Crystal & Space group & Case & Method & Remark & Result & measured \\
\hline
Cu$_2$Nb$_8$O$_{21}$ & C2/m, #12 & conduction electrons & r2SCAN with spin–orbit coupling & The undoped crystal's own electrons and holes change the coefficient by 10 μV/K or more up to 10¹⁹ per cm³ at 900 K, and the second set's often at heavier doping and lower temperature too. Those values hang on the gap, and on giving electrons and holes the same relaxation time. r2SCAN usually makes a gap too narrow. HSE06 gives these bands a gap of 2.09 eV & Seebeck coefficient at 900 K (doping 1e+18 per cm³) -408 μV/K; Seebeck coefficient at 900 K (doping 1e+19 per cm³) -520 μV/K; Seebeck coefficient at 900 K (doping 1e+20 per cm³) -359 μV/K; Seebeck coefficient at 900 K (doping 1e+21 per cm³) -163 μV/K & - \\
Y$_2$Au$_4$Zn$_3$In & P$\bar{4}$m2, #115 & - & DFT-r2SCAN & - & states at Fermi level with spin-orbit coupling 0.45 per eV per atom & - \\
NiSi64 & P-43m & (111) surface, ending in 16 Si over 16 Si, 16 Si, 16 Si and Ni & DFT-r2SCAN & - & work function 4.93 eV & - \\
V$_4$WMo$_3$ & Pmmm, #47 & (010) face, outermost layer V$_2$WMo, subsurface V$_2$Mo$_2$ & DFT-r2SCAN & - & work function 4.76 eV & - \\
Mg$_3$HgS$_4$ & Pmn2$_1$, #31 & F dopant on a S site (FS), Wyckoff site 2a, (x, y, z) = (0, 0.18, 0.63), atomic chemical potentials minimizing the defect formation energy & r2SCAN with HSE06 band edges & - & formation energy with Fermi level at valence band top (charge +1) -0.42 eV; formation energy with Fermi level at valence band top (charge -1) 4.18 eV & - \\
I4/mmm ZrH2(101) on P21/m ZrSe3(001) & - & - & r2SCAN+rVV10 with HSE06 band edges & this method failed a lab check: a barrier's change between two metals on one substrate & electron barrier 0.11 eV; hole barrier 0.84 eV & - \\
Sc$_3$ZrC$_2$Se$_2$ & P3m1, #156 & - & DFT-r2SCAN & - & permittivity at 633 nm (ε1) 16; permittivity at 633 nm (ε2) 11 & - \\
IrBiO$_4$ & C2/c, #15 & - & MACE-MPA-0 (machine-learned potential) & - & shear modulus (Hill average) 49.26 GPa; Young's modulus (Hill average) 120.6 GPa; Poisson's ratio (Hill average) 0.224; longitudinal speed of sound in a polycrystal 3.729 km/s; transverse speed of sound in a polycrystal 2.224 km/s; elastic Debye temperature 312.3 K & - \\
BaNb$_2$O$_6$ & R3m, #160 & - & DFT-r2SCAN & - & density 5.36 g/cm³; energy above competing phases 80 meV/atom; cohesive energy 6.59 eV/atom & BaNb2O6 (phase not stated): density = 5.44 g/cm³ \\
Cu(SCN)$_2$ & P$\bar{1}$, #2 & - & r2SCAN+rVV10 & - & vibrational free energy (50 K) 88 meV/atom; vibrational free energy (100 K) 85 meV/atom; vibrational free energy (200 K) 72 meV/atom; vibrational free energy (298 K) 50 meV/atom; vibrational free energy (600 K) -49 meV/atom; vibrational free energy (1000 K) -233 meV/atom & - \\
BaSrBiSbO$_6$ & R3, #146 & - & DFT-r2SCAN & without LO-TO splitting & highest zone-center phonon 680 cm⁻¹ & - \\
MnO$_3$Cl & Cmc2$_1$, #36 & - & r2SCAN+rVV10 & - & energy above hull 336 meV/atom; cohesive energy 3.63 eV/atom; density 2.80 g/cm³ & - \\
BaGeO$_2$ & P$\bar{1}$, #2 & - & DFT-HSE06 & - & magnetic moment 0.00 μB per atom & - \\
MgAu$_6$Ge$_2$ & C2/m, #12 & - & DFT-r2SCAN & - & width of hyperbolic range 0.00 eV; mean interband ε2 from 800 to 2500 nm 48 & - \\
Zr$_7$Zn & Fm$\bar{3}$m, #225 & - & DFT-r2SCAN & - & mean Bader charge (Zr) 0.15 e; mean Bader charge (Zn) -1.04 e & - \\
CaZnIrO$_5$ & C2/c, #15 & - & DFT-r2SCAN & - & energy above hull 42 meV/atom; cohesive energy 4.71 eV/atom; density 6.36 g/cm³; formation energy with spin-orbit coupling -1.614 eV/atom & - \\